Computed values

LuYNCl$_3$ in P2$_1$/m / hybrid DFT (HSE06) / unit cell volume (12 atoms) 265.8 Å³
NaIn$_2$ in P6$_3$/mmc / PET-MAD-S 1.6 (machine-learned potential) / unit cell volume (Z = 2) 157.0 Å³
Li$_2$PbHgTe$_4$ in I$\bar{4}$2m / r²SCAN+rVV10 / unit cell volume (Z = 2) 527.4 Å³
Te$_4$As$_3$PSe$_2$ in Cm / rVV10 / cell volume V 551.3 Å³ / number of atoms in the cell 20
CrSi2-type niobium digermanide / SevenNet-l3i5 (machine-learned potential) / volume of the unit cell 148.9 Å³ / number of formula units Z 3
CaMnSi in P4/nmm / DFT-PBE / unit cell volume 120.2 Å³ / number of atoms in the cell 6
B2 nickel monoaluminide / vdW-DF2 / conventional cell volume 25.32 Å³ / number of atoms in the cell 2 / volume per atom 12.66 Å³
UCo$_4$B$_4$ in P4$_2$/nmc / DFT-PBE / unit cell volume (Z = 2) 174.2 Å³
Bi2O2Se in C2/m / r²SCAN+rVV10 / unit cell volume 401.4 Å³ / number of atoms in the cell 20 / volume per atom 20.07 Å³
CoPd$_7$ in I4/mmm / DFT-PBEsol / cell volume 226.1 Å³ / number of atoms in the cell 16
Y$_2$CTe in P6$_3$/mmc / r²SCAN+rVV10 / volume of the conventional unit cell 177.8 Å³ / number of atoms in the cell 8
SrPd$_2$Al$_3$ in P6/mmm / MS-B86bl / unit cell volume 114.7 Å³ / number of formula units Z 1 / volume per atom 19.12 Å³
PtAl$_3$ in Pm$\bar{3}$m / DFT (r2SCAN) / cell volume V (4 atoms) 59.28 Å³
PdCd in Pnma / DFT (LDA) / unit cell volume (8 atoms) 127.8 Å³ / volume per atom 15.98 Å³
CoNiCuSn$_2$ in P3m1 / PET-OMat-S (machine-learned potential) / unit-cell volume (Z = 1) 80.26 Å³ / volume per atom 16.05 Å³
TiMoSe4 in P-6m2 / PBE+D3(BJ) / conventional cell volume 121.8 Å³ / number of formula units Z 1 / volume per atom 20.29 Å³
GeSb$_2$S$_4$ in I$\bar{4}$m2 / DFT (r2SCAN) / unit cell volume 322.8 Å³ / number of atoms in the cell 14 / volume per atom 23.06 Å³
MgBe$_2$Te$_3$ in Cc / r²SCAN+rVV10 / cell volume (Z = 4) 617.3 Å³
MnFe$_2$Ni$_3$ in P4/mmm / PET-OMat-S (machine-learned potential) / conventional cell volume (Z = 1) 67.84 Å³
CaLaAg4 in Imm2 / PET-OMat-S (machine-learned potential) / conventional cell volume (Z = 2) 292.3 Å³
Li$_3$InGe$_2$ in I4$_1$/amd / DFT (r2SCAN) / cell volume 410.4 Å³ / number of formula units Z 4
MgHgSe$_2$ in R3m / PET-MAD-S 1.6 (machine-learned potential) / unit cell volume (hexagonal axes, 12 atoms) 336.4 Å³
KPtGa$_4$Ge$_2$ in P4/mmm / r²SCAN+rVV10 / unit-cell volume 156.0 Å³ / number of formula units Z 1
Sc6Rh7Al16 in Fm-3m / DFT (r2SCAN) / unit cell volume 1861 Å³ / number of formula units Z 4 / volume per atom 16.04 Å³